Calculations on Ga on Hf's site in HfZrO4 in Pc (an ordered alloy) with HSE06 yield a spin magnetic moment in the 0 charge state of 1 Bohr magnetons and a spin magnetic moment in the -1 charge state of 0 Bohr magnetons. With HSE06, we obtain for a carbon dopant on an oxygen site (CO) in rutile SnO2 in P42/mnm (remark: C_O(+4) may not be converged; the host may rearrange around C_O(+4)) a spin magnetic moment in the +4 charge state of 0 Bohr magnetons. Calculations on the complex formed by a gallium dopant on an aluminum site and a magnesium dopant on an aluminum site (GaAl–MgAl) in alpha-Al2O3 with HSE06 yield a spin magnetic moment in the +1 charge state of 2 Bohr magnetons, a spin magnetic moment in the 0 charge state of 1 Bohr magnetons and a spin magnetic moment in the -1 charge state of 0 Bohr magnetons. With HSE06, we obtain for the complex formed by a fluorine dopant on an oxygen site and a magnesium dopant on a hafnium site (FO–MgHf) in HfO2 (hafnium oxide) in Pca21 a spin magnetic moment in the -1 charge state of 0 Bohr magnetons and a spin magnetic moment in the -3 charge state of 0 Bohr magnetons. With HSE06, we obtain for the complex formed by a sulfur dopant on an arsenic site and a tin dopant on an indium site (SAs–SnIn) in CuAu-I ordered In0.5Ga0.5As (an ordered alloy) a spin magnetic moment in the +2 charge state of 0 Bohr magnetons. With HSE06, we obtain for the complex formed by a lithium dopant on a gallium site and interstitial lithium (Li_Ga–Li_i) in beta-Ga2O3 in C2/m a spin magnetic moment in the +1 charge state of 2 Bohr magnetons, a spin magnetic moment in the 0 charge state of 1 Bohr magnetons and a spin magnetic moment in the -1 charge state of 0 Bohr magnetons. With HSE06, we obtain for the complex formed by a substitutional indium impurity and interstitial sodium (In_Si–Na_i) in diamond cubic Si a spin magnetic moment in the 0 charge state of 0 Bohr magnetons. Calculations on the complex formed by a nitrogen dopant on an arsenic site and a sulfur dopant on an arsenic site (NAs–SAs) in zinc-blende GaAs with HSE06 (remark: the host may rearrange around N_As–S_As(-1)) yield a spin magnetic moment in the -1 charge state of 0 Bohr magnetons. Calculations on an aluminum vacancy (VAl) in rhombohedral perovskite AlLaO3 with HSE06 (remark: the host may rearrange around v_Al(+2); a lower state of v_Al(+2) may be missing; another spin is within 0.1 eV) yield a spin magnetic moment in the +2 charge state of 3 Bohr magnetons. Calculations on the complex formed by an aluminum dopant on a lanthanum site and a lanthanum vacancy (AlLa–VLa) in A-type La2O3 with HSE06 (remark: the host may rearrange around Al_La–v_La(0); Al_La–v_La can rearrange into a lower defect) yield a spin magnetic moment in the 0 charge state of 1 Bohr magnetons. With HSE06, we obtain for the complex formed by a substitutional arsenic impurity and a substitutional magnesium impurity (AsC–MgC) in diamond (C) a spin magnetic moment in the +1 charge state of 0 Bohr magnetons, a spin magnetic moment in the 0 charge state of 1 Bohr magnetons and a spin magnetic moment in the -1 charge state of 0 Bohr magnetons. Calculations on the complex formed by a titanium dopant on a silicon site and a nitrogen vacancy (TiSi–VN) in β-Si3N4 in P63/m with HSE06 (remark: another spin is within 0.1 eV) yield a spin magnetic moment in the -3 charge state of 2 Bohr magnetons. With HSE06, we obtain for the complex formed by an yttrium dopant on a titanium site and an yttrium dopant on a titanium site (YTi–YTi) in anatase (TiO2) a spin magnetic moment in the 0 charge state of 0 Bohr magnetons, a spin magnetic moment in the -1 charge state of 1 Bohr magnetons and a spin magnetic moment in the -2 charge state of 0 Bohr magnetons. With HSE06, we obtain for the complex formed by an oxygen vacancy and interstitial hydrogen (V_O–H_i) in monoclinic ZrO2 (remark: the atom fills the vacancy) a spin magnetic moment in the +1 charge state of 0 Bohr magnetons and a spin magnetic moment in the 0 charge state of 1 Bohr magnetons. Calculations on the complex formed by a substitutional arsenic impurity and a substitutional phosphorus impurity (AsGe–PGe) in diamond-cubic Ge with HSE06 yield a spin magnetic moment in the +2 charge state of 0 Bohr magnetons, a spin magnetic moment in the +1 charge state of 1 Bohr magnetons and a spin magnetic moment in the 0 charge state of 0 Bohr magnetons. Calculations on the complex formed by a silicon-on-hafnium antisite and a titanium dopant on a hafnium site (SiHf–TiHf) in HfSiO4 in I41/amd with HSE06 (remark: the host may rearrange around Si_Hf–Ti_Hf(+2)) yield a spin magnetic moment in the +2 charge state of 2 Bohr magnetons.